Computed values

compound, space group, system, theory, result, experiment
AlInSiSe₄, I-4, -, DFT (r2SCAN), density 4.00 g/cm³; energy above competing phases 60 meV/atom; cohesive energy 3.65 eV/atom, -
Li6Cu8Zn15, R-3m, -, DFT (r2SCAN), density 6.89 g/cm³; energy above competing phases 7 meV/atom; cohesive energy 2.32 eV/atom; states at Fermi level 0.24 per eV per atom, -
lanthanum orthotantalate (LaTaO₄), I4₁/amd, -, DFT (r2SCAN), density 6.42 g/cm³; energy above competing phases 98 meV/atom; cohesive energy 7.30 eV/atom, -
ZnGeS₂, P6₃mc, -, DFT (r2SCAN), density 4.06 g/cm³; energy above competing phases 115 meV/atom; cohesive energy 3.34 eV/atom, -
FeAgOF₂, P6₃/mmc, -, r²SCAN+U, density 5.45 g/cm³; energy above competing phases 66 meV/atom, -
defect stannite zinc indium selenide, -, -, r²SCAN+rVV10, density 5.38 g/cm³; energy above competing phases -18 meV/atom; cohesive energy 3.28 eV/atom, "ZnIn2Se4 (tetragonal, I-4): density = 5.443 g/cm³ (calculated from measured lattice constants)"
sodium hexafluorophosphate (NaPF₆), Fm-3m, ε_biax = +3% in the (001) plane, DFT (r2SCAN), density 2.302 g/cm³; mean distance to the nearest neighbour 1.694 Å; shortest distance from F to its first shell of neighbours 1.617 Å; longest distance from F to its first shell of neighbours 1.620 Å, "unstrained NaPF6 (cubic, Fm-3m): density = 2.505 g/cm³"
TiCoF₆, R-3, -, r²SCAN+U, density 3.50 g/cm³; energy above competing phases -47 meV/atom, -
AcNaCs₂I₆, Pmc2₁, -, r²SCAN+rVV10, density 4.65 g/cm³; cohesive energy 3.24 eV/atom, -
LaMgZn2, P4/mmm, -, DFT (r2SCAN), density 5.66 g/cm³; cohesive energy 2.35 eV/atom; states at Fermi level 0.652 per eV per atom, -
iron tetranitride (FeN₄), P4/mmm, -, DFT (r2SCAN), density 2.84 g/cm³; energy above competing phases 223 meV/atom; cohesive energy 4.61 eV/atom; states at Fermi level 0.09 per eV per atom, -
InNi₃, P6₃/mmc, -, DFT (r2SCAN), density 9.52 g/cm³; energy above competing phases 51 meV/atom; states at Fermi level 0.65 per eV per atom, -
U₅Si₂PO, Cmcm, -, DFT (r2SCAN), density 12.06 g/cm³; cohesive energy 5.78 eV/atom; states at Fermi level 0.75 per eV per atom, -
OsRuSi₂, Fm-3m, -, DFT (PBEsol), density 11.56 g/cm³; states at Fermi level 0.14 per eV per atom, -
Ni₂MgO₅, P-1, -, r²SCAN+U, density 4.68 g/cm³, -
K2Be2O3, P21/c, -, DFT (r2SCAN), density 2.15 g/cm³; energy above competing phases 61 meV/atom; cohesive energy 4.80 eV/atom, -
Fe₂RbP₂, I4/mmm, nonmagnetic calculation, r²SCAN+rVV10, density 4.61 g/cm³; cohesive energy 3.94 eV/atom; states at Fermi level 0.74 per eV per atom, -
FeV2Se4, P2/m, -, DFT (r2SCAN), density 5.73 g/cm³; energy above competing phases 58 meV/atom; cohesive energy 4.22 eV/atom; states at Fermi level 0.50 per eV per atom, -
WVKCl₆, P3, -, r²SCAN+U, density 3.01 g/cm³; energy above competing phases 15 meV/atom, -
Al₂GaAs₃, Cm, "Cm ordered phase, 44% dissimilar pairs", DFT (r2SCAN), density 4.223 g/cm³; mean distance to the nearest neighbour 2.455 Å; lattice constant a 13.31 Å; lattice constant b 4.014 Å; lattice constant c 11.34 Å; β of the conventional cell 115.2 °, -
BeHCl, P2₁2₁2₁, -, DFT (r2SCAN), density 1.80 g/cm³; cohesive energy 3.33 eV/atom, -
dysprosium oxysulfide (Dy₂O₂S), P-3m1, -, r²SCAN+rVV10, density 7.99 g/cm³; energy above competing phases -122 meV/atom, density = 7.88 g/cm³ (X-ray)
RhCo, Pm-3m, -, DFT (r2SCAN), density 10.38 g/cm³; cohesive energy 5.09 eV/atom; states at Fermi level 0.62 per eV per atom, -
Co₄YGdB₄, P4/mmm, -, DFT (r2SCAN), density 7.34 g/cm³; energy above competing phases 1 meV/atom; cohesive energy 5.69 eV/atom; states at Fermi level 0.32 per eV per atom, -
CaLa2Al, Cmcm, -, DFT (r2SCAN), density 3.91 g/cm³; energy above competing phases 188 meV/atom; cohesive energy 3.44 eV/atom; states at Fermi level 1.07 per eV per atom, -
Ni2PdGa2, P3m1, -, DFT (PBE), density 8.40 g/cm³; energy above competing phases 106 meV/atom; cohesive energy 4.05 eV/atom; states at Fermi level 0.46 per eV per atom, -
AgKTe, P4/nmm, -, r²SCAN+rVV10, density 5.11 g/cm³; energy above competing phases 15 meV/atom; cohesive energy 2.93 eV/atom, -
tantalum oxydichloride (TaOCl₂), C2/m, -, r²SCAN+D4, density 5.46 g/cm³; energy above competing phases -11 meV/atom, -
beta-cristobalite silicon dioxide, I-42d, -, DFT (PBEsol), density 2.166 g/cm³; mean distance to the nearest neighbour 1.621 Å; lattice constant c 7.353 Å; shortest distance from Si to another atom 1.621 Å, "a = 5.07, c = 7.17 Å (β-cristobalite); SiO2 (amorphous, fused quartz glass): density = 2.2 g/cm³ (293 K)"
Ba2N3, P-1, -, r²SCAN+rVV10, density 4.82 g/cm³; energy above competing phases 25 meV/atom; cohesive energy 4.47 eV/atom; states at Fermi level 0.46 per eV per atom, -
AgTaF6, P42/mcm, -, DFT (r2SCAN), density 5.69 g/cm³; energy above competing phases -41 meV/atom; cohesive energy 4.98 eV/atom, -
Ga₃CuPt, P3m1, -, r²SCAN+rVV10, density 9.93 g/cm³; energy above competing phases 58 meV/atom; cohesive energy 4.22 eV/atom; states at Fermi level 0.20 per eV per atom, -